{"compound": "pyrite-type CdSe2", "space_group": "Pa-3", "system": "temperature: 300, grain: 50", "method": "Boltzmann equation in r2SCAN+rVV10", "mean lattice thermal conductivity at 300 K by the Boltzmann equation in r2SCAN [W/(m K)]": 1.70, "lattice thermal conductivity in its worst direction at 300 K by the Boltzmann equation in r2SCAN [W/(m K)]": 1.70, "ratio of the best direction's lattice thermal conductivity to the worst's at 300 K by the Boltzmann equation in r2SCAN": 1.00, "mean width of the phonons, as a share of their frequency, at 300 K by the Boltzmann equation in r2SCAN [%]": 4.6, "share of the lattice thermal conductivity that is tunnelling between modes at 300 K by the Boltzmann equation in r2SCAN [%]": 13, "lattice thermal conductivity in r2SCAN with dispersion forces at 300 K in grains of 50 nm [W/(m K)]": 1.1}
{"compound": "RbYO2", "space_group": "R-3m", "system": "temperature: 300", "method": "Boltzmann equation in r2SCAN", "mean lattice thermal conductivity at 300 K by the Boltzmann equation in r2SCAN [W/(m K)]": 7.73, "lattice thermal conductivity in r2SCAN at 300 K in the worst direction [W/(m K)]": 4.77, "ratio of the lattice thermal conductivity in r2SCAN at 300 K in the best direction to that in the worst": 1.9, "mean width of the phonons, as a share of their frequency, in r2SCAN at 300 K [%]": 1.7, "share of the lattice thermal conductivity that is tunnelling between modes at 300 K by the Boltzmann equation in r2SCAN [%]": 2}
{"compound": "ZrIBr", "space_group": "P-3m1", "system": "temperature: 300", "method": "Boltzmann equation in r2SCAN+rVV10", "mean lattice thermal conductivity at 300 K by the Boltzmann equation in r2SCAN [W/(m K)]": 10.85}
{"compound": "orthorhombic ScBiS3", "space_group": "Pnma", "system": "temperature: 300", "method": "Boltzmann equation in r2SCAN", "mean lattice thermal conductivity at 300 K by the Boltzmann equation in r2SCAN [W/(m K)]": 1.20, "lattice thermal conductivity in its worst direction at 300 K by the Boltzmann equation in r2SCAN [W/(m K)]": 1.13, "ratio of the best direction's lattice thermal conductivity to the worst's at 300 K by the Boltzmann equation in r2SCAN": 1.10}